Crystal, Symmetry, Theory, Remark, Result
AuRbICl, "R3m, no. 160", r2SCAN, -, "unit-cell volume (hexagonal axes, Z = 3) 604.5 Å³"
HgPb2S2Cl2, "C2/m, no. 12", r²SCAN+rVV10, -, conventional cell volume 395.1 Å³; number of formula units Z 2; volume per atom 28.22 Å³
Zr3N4, "Cmcm, no. 63", r2SCAN, -, unit cell volume 343.3 Å³; number of atoms in the cell 28
TaNbVO6, "P42nm, no. 102", r2SCAN, not the ground state, unit cell volume (Z = 2) 207.2 Å³